Task: estimate the r²SCAN result for antifluorite Li₂Te.
Answer: unit-cell volume 276.1 Å³, number of atoms in the cell 12 and volume per atom 23.01 Å³

Task: estimate the rMS-RPBEl result for MnAgS₂ [P6₃/mmc].
Answer: unit-cell volume (Z = 2) 144.2 Å³ and volume per atom 18.02 Å³

Task: estimate the r²SCAN result for PuTh₂Ba₃N₆ [C2/m].
Answer: unit-cell volume 462.7 Å³ and number of atoms in the cell 24

Task: estimate the PET-OMat-S (machine-learned potential) result for NaCl-type YS.
Answer: unit-cell volume (Z = 4) 168.8 Å³

Q: What does GGA-PBEsol give for SnZnPbS₃ [P3m1]?
A: The unit-cell volume (Z = 1) is 130.0 Å³.

Task: estimate the HSE result for InHf₈ [I4/mmm].
Answer: unit-cell volume 406.9 Å³ and number of atoms in the cell 18

Q: What does MACE-MPA-0 (machine-learned potential) give for Mn2NiGa3 [P4/mmm]?
A: The unit-cell volume (6 atoms) is 80.42 Å³ and the volume per atom is 13.40 Å³.

Q: What does r²SCAN give for InPd₉V₂ [P4/mmm]?
A: The unit-cell volume (12 atoms) is 180.2 Å³.

Task: estimate the GGA-PBEsol result for As₂S₅ [Fdd2].
Answer: unit-cell volume 1524 Å³ and number of formula units Z 8

Q: What does SevenNet-0 (machine-learned potential) give for TiSe [Pnma]?
A: The unit-cell volume (Z = 4) is 140.8 Å³.

Task: estimate the optB88-vdW result for WTe₂ [R3m].
Answer: unit-cell volume (hexagonal axes, Z = 3) 242.0 Å³

Task: estimate the HSE result for Hg₄BeSe₅ [I4̄].
Answer: unit-cell volume 526.7 Å³ and number of formula units Z 2

Task: estimate the PET-MAD-S 1.6 (machine-learned potential) result for Sn₂Hf₃Ca₃C₂ [P4̄m2].
Answer: unit-cell volume (10 atoms) 206.3 Å³ and volume per atom 20.63 Å³

Q: What does r²SCAN give for La₂SbTe [P4/mmm]?
A: The unit-cell volume is 138.8 Å³ and the number of formula units Z is 1.

Task: estimate the r²SCAN result for Al12O17 [Cm].
Answer: unit-cell volume 620.0 Å³ and number of atoms in the cell 58

Task: estimate the r²SCAN result for CuYRb₂Sb₂ [P4̄m2].
Answer: unit-cell volume (Z = 1) 204.9 Å³

Q: What does GGA-PBEsol give for ordered In₀.₅Ga₀.₅N [R3m]?
A: The unit-cell volume (hexagonal axes) is 160.9 Å³ and the number of atoms in the cell is 12.

Q: What does GFN1-xTB (tight binding) give for ordered Zr₀.₂Ti₀.₈N [Immm]?
A: The unit-cell volume (20 atoms) is 186.8 Å³.

Q: What does r²SCAN give for BaSrTi2O6 [P4/mmm]?
A: The unit-cell volume is 124.3 Å³ and the number of atoms in the cell is 10.

Q: What does r²SCAN give for Ga₂CoFe₄ [R3̄m]?
A: The unit-cell volume (hexagonal axes, Z = 3) is 254.5 Å³.

Task: estimate the PET-MAD-S 1.6 (machine-learned potential) result for InHF2 [P4/mmm].
Answer: unit-cell volume 64.73 Å³ and number of formula units Z 1

Task: estimate the DFT-LDA result for Sb₄Al₄NAs₇ [R3m].
Answer: unit-cell volume (hexagonal axes, 48 atoms) 1179 Å³

Task: estimate the DFT-LDA result for Al₂In₄B₂Sb₃As₅ [C2].
Answer: unit-cell volume (Z = 2) 765.7 Å³ and volume per atom 23.93 Å³

Q: What does r²SCAN+U+rVV10 give for MoRbBr₆ [C2/c]?
A: The unit-cell volume is 1044 Å³ and the number of formula units Z is 4.

Q: What does PET-OMat-S (machine-learned potential) give for InCrCu₂O₄ [C2/m] (remark: not the ground state)?
A: The unit-cell volume is 205.5 Å³ and the number of atoms in the cell is 16.

Task: estimate the PET-OMat-S (machine-learned potential) result for Sn₂GaCuBa [I4mm].
Answer: unit-cell volume 254.3 Å³, number of formula units Z 2 and volume per atom 25.43 Å³

Task: estimate the LAK result for 1T-HfTe2 [P-3m1].
Answer: unit-cell volume 102.4 Å³ and number of atoms in the cell 3

Q: What does r²SCAN give for In₂NiEu [Cmcm]?
A: The unit-cell volume (16 atoms) is 353.8 Å³.

Task: estimate the GGA-PBE result for Zn₄FeDy₄Ge₆ [Cmc2₁].
Answer: unit-cell volume (60 atoms) 1195 Å³

Q: What does r²SCAN+rVV10 give for C13H17N3O [Cc]?
A: The unit-cell volume is 1142 Å³ and the number of formula units Z is 4.

Task: estimate the HISS result for NiTi₂Si [P4/mmm].
Answer: unit-cell volume 53.89 Å³ and number of formula units Z 1

Q: What does GGA-PBEsol give for ZrTiBa₂O₆ [P4mm]?
A: The unit-cell volume is 138.1 Å³, the number of formula units Z is 1 and the volume per atom is 13.81 Å³.